First-principles data

Calculations on the (001) surface of Sc2Zn3 (space group Cmcm) (ending in Sc2Zn3 over Sc2Zn3) with r2SCAN meta-GGA yield a surface energy per unit area of 1.6 J/m2. With r2SCAN meta-GGA, we obtain for the (120) surface of perovskite CdVO3 (space group Pnma) a surface energy per unit area of 0.7 J/m2. With r2SCAN meta-GGA, we obtain for MgAlH5 (001) (space group C2221) (remark: may be polar) a surface energy per unit area of 1.1 J/m2. With r2SCAN+U, we obtain for MnHfO3 (0001) (space group P63cm) (remark: may be polar) a surface energy per unit area of 1.1 J/m2. Calculations on the (11-1) surface of Ag2Ti2VO6(PO4) (space group C2) with r2SCAN+rVV10 yield a surface energy per unit area of 0.9 J/m2. With HSE06 hybrid DFT, we obtain for RbScHgBr6 (11-20) (space group P312) (d_slab = 10.6 Å) a surface energy per unit area of 0.1 J/m2. With HSE06 hybrid DFT, we obtain for the (110) surface of RaF2 (space group Fm-3m) (9.0 Å film) a surface energy per unit area of 0.4 J/m2. With r2SCAN meta-GGA, we obtain for Sr2CaLa2Zr3O12 (1-10) (space group P1) a surface energy per unit area of 1.3 J/m2. Calculations on the (130) surface of Nd3WCr2B12 (space group Cmmm) with r2SCAN meta-GGA yield a surface energy per unit area of 2.5 J/m2. Calculations on the (11-20) surface of Sr4IrO6 (space group R-3c) (ending in 2 Sr over 2 O) with r2SCAN meta-GGA yield a surface energy per unit area of 0.9 J/m2. Calculations on LaPd5P2 (121) (space group Immm) with r2SCAN meta-GGA yield a surface energy per unit area of 1.1 J/m2. With r2SCAN+U, we obtain for Cs2KMoF6 (111) (space group Fm-3m) (remark: may be polar) a surface energy per unit area of 0.6 J/m2. With r2SCAN+rVV10, we obtain for Cs2Cd3Te4 (001) (space group Ibam) a surface energy per unit area of 0.3 J/m2. Calculations on Ta4Mo2Ni16Ge7 (213) (space group I4/mmm) (non-spin-polarized) with r2SCAN meta-GGA yield a surface energy per unit area of 2.1 J/m2. Calculations on Ni2CrSe4 (011) (space group Imma) with r2SCAN meta-GGA yield a surface energy per unit area of 0.5 J/m2. With DFT (PBEsol), we obtain for ScNiSn (10-10) (space group P-62m) (d_slab = 18.5 Å) a surface energy per unit area of 1.6 J/m2. Calculations on AgBiP2S6 (101) (space group P-1) (terminated by AgS2 over Bi) with r2SCAN+rVV10 yield a surface energy per unit area of 0.3 J/m2. Calculations on monoclinic K3NaCr2O8 (310) (non-spin-polarized) with r2SCAN meta-GGA yield a surface energy per unit area of 0.3 J/m2. With HSE06 hybrid DFT, we obtain for TiCu2 (100) (space group Cmcm) (d_slab = 15.7 Å) (remark: doubtful: it includes the strain energy of another functional's geometry) a surface energy per unit area of 2.3 J/m2. With r2SCAN meta-GGA, we obtain for Ag4Ru4O13 (10-11) (space group R-3m) a surface energy per unit area of 1.0 J/m2. With DFT (PBEsol), we obtain for Sc15Ru8IrPt7Si (110) (space group Cm) a surface energy per unit area of 2.1 J/m2. With HSE06 hybrid DFT, we obtain for CoAuIn (11-20) (space group P3m1) (d_slab = 4.4 Å) (remark: doubtful: it includes the strain energy of another functional's geometry) a surface energy per unit area of 0.6 J/m2. With r2SCAN meta-GGA, we obtain for MgZnGaBr7 (010) (space group Cc) a surface energy per unit area of 0.1 J/m2. Calculations on the (11-26) surface of Mg2ScSbO6 (space group R3) with r2SCAN meta-GGA yield a surface energy per unit area of 1.8 J/m2. With r2SCAN meta-GGA, we obtain for Fe2NiPd (110) (space group P4/mmm) a surface energy per unit area of 2.1 J/m2. With r2SCAN+U, we obtain for the (100) surface of Y2W2O7 (space group I41/a) a surface energy per unit area of 1.5 J/m2. Calculations on the (010) surface of Cs2CaSe2 (space group Ibam) with r2SCAN+rVV10 yield a surface energy per unit area of 0.2 J/m2. Calculations on the (011) surface of Mg2MnN2 (space group Immm) with r2SCAN+rVV10 yield a surface energy per unit area of 1.5 J/m2. With r2SCAN meta-GGA, we obtain for epsilon-tricopper antimonide (001) (space group Pmmn) a surface energy per unit area of 0.3 J/m2. Calculations on MnFeRuO6 (2-1-12) (space group P312) with r2SCAN+U yield a surface energy per unit area of 1.2 J/m2. With r2SCAN meta-GGA, we obtain for half-Heusler lithium zinc nitride (110) (terminated by LiZnN over LiZnN) a surface energy per unit area of 1.2 J/m2. Calculations on KAl3Si (103) (space group I4mm) with r2SCAN meta-GGA yield a surface energy per unit area of 0.7 J/m2.